With r2SCAN+rVV10, we obtain for La₂₃.₆Hf₁₆.₄O₄₃.₁N₁₆.₈ glass (remark: a learned potential made the glass) an electronic dielectric constant of 5.10 and a static dielectric constant of 27.4.

Calculations on Si₃₇.₁La₃.₂O₂₀.₉N₃₈.₈ glass with r2SCAN+rVV10 (remark: a learned potential made the glass) yield an electronic dielectric constant of 3.67 and a static dielectric constant of 8.83.

Calculations on B₂₁.₉Si₁₅.₈O₅₇.₉N₄.₄ glass with r2SCAN+rVV10 (remark: a learned potential made the glass; the cells have voids) yield an electronic dielectric constant of 2.24 and a static dielectric constant of 3.73.

With r2SCAN+rVV10, we obtain for B₀.₅₂₉N₀.₄₇₁:H glass (15 at.% H, density 2.411 g/cm³) (remark: a learned potential made the glass) an electronic dielectric constant of 4.70 and a static dielectric constant of 7.77.

With r2SCAN+rVV10, we obtain for hafnium titanium tantalum oxide glass (Hf₀.₅₉Ti₀.₂₄Ta₀.₁₇O₂.₀₈₅) (remark: a learned potential made the glass) an electronic dielectric constant of 4.66 and a static dielectric constant of 21.4.

Calculations on Si₀.₆₇₂N₀.₃₂₈:H glass (36 at.% H, density 2.066 g/cm³) with r2SCAN+rVV10 (remark: a learned potential made the glass) yield an electronic dielectric constant of 5.58 and a static dielectric constant of 7.87.

Calculations on amorphous Si78La22 oxide with r2SCAN+rVV10 (remark: a learned potential made the glass) yield an electronic dielectric constant of 2.64 and a static dielectric constant of 7.73.

Calculations on amorphous Hf50Al25La25 oxynitride with 11% N with r2SCAN+rVV10 (remark: a learned potential made the glass) yield an electronic dielectric constant of 4.28 and a static dielectric constant of 20.5.

Calculations on HZO glass (Zr:Hf = 54:46) with r2SCAN+rVV10 (remark: a learned potential made the glass) yield an electronic dielectric constant of 4.49 and a static dielectric constant of 20.0.

With r2SCAN+rVV10, we obtain for tin germanium indium zinc oxide glass (Sn₀.₄₈Ge₀.₂In₀.₁₆Zn₀.₁₆O₁.₇₆) (remark: a learned potential made the glass) an electronic dielectric constant of 4.11 and a static dielectric constant of 13.4.

Calculations on hafnium yttrium zirconium magnesium oxide glass (Hf₀.₆Y₀.₁₆Zr₀.₁₆Mg₀.₀₈O₁.₈₄) with r2SCAN+rVV10 (remark: a learned potential made the glass) yield an electronic dielectric constant of 4.30 and a static dielectric constant of 21.4.

With r2SCAN+rVV10, we obtain for tin aluminum magnesium oxide glass (Sn₀.₆₅Al₀.₂₆Mg₀.₀₉O₁.₇₈) (remark: a learned potential made the glass) an electronic dielectric constant of 3.91 and a static dielectric constant of 13.6.

Calculations on IGZO glass (Ga:In:Zn = 68:25:7) with r2SCAN+rVV10 (remark: a learned potential made the glass) yield an electronic dielectric constant of 3.79 and a static dielectric constant of 12.8.

With r2SCAN+rVV10, we obtain for amorphous Sn53Zn30In17 oxide (remark: a learned potential made the glass) an electronic dielectric constant of 4.29 and a static dielectric constant of 15.5.

Calculations on Se-Ge-S glass (28 at.% Ge and 19 at.% S, balance Se) with r2SCAN+rVV10 (remark: a learned potential made the glass) yield an electronic dielectric constant of 5.50 and a static dielectric constant of 7.26.

Calculations on (Ti₀.₈₈Si₀.₁₂)O₂ glass with r2SCAN+rVV10 (remark: a learned potential made the glass) yield an electronic dielectric constant of 5.08 and a static dielectric constant of 24.6.

Calculations on amorphous Al64Na26Si10 oxide with r2SCAN+rVV10 (remark: a learned potential made the glass) yield an electronic dielectric constant of 2.53 and a static dielectric constant of 7.30.

Calculations on indium gallium zinc aluminum oxide glass (In₀.₅Ga₀.₃₅Zn₀.₀₉Al₀.₀₆O₁.₄₅₅) with r2SCAN+rVV10 (remark: a learned potential made the glass) yield an electronic dielectric constant of 4.02 and a static dielectric constant of 14.7.

With r2SCAN+rVV10, we obtain for tantalum scandium oxide glass (Ta₀.₅₆Sc₀.₄₄O₂.₀₆) (remark: a learned potential made the glass) an electronic dielectric constant of 4.34 and a static dielectric constant of 19.2.

Calculations on amorphous In60Ge26Sn14 oxide with r2SCAN+rVV10 (remark: a learned potential made the glass) yield an electronic dielectric constant of 4.13 and a static dielectric constant of 14.6.